First-principles data

At the DFT-r2SCAN level, tetragonal Ca2AuAl7 [P4mm] shows an electronic density of states N(EF) with SO coupling of 0.24 per eV per atom.
According to DFT-r2SCAN, trigonal LiThPt2Ga2 [P-3m1] has an electronic density of states N(EF) with SO coupling of 0.49 per eV per atom.
At the r²SCAN+rVV10 level, AgSn2TeSe2 [Cmc21] shows an electronic density of states N(EF) with SO coupling of 0.35 per eV per atom.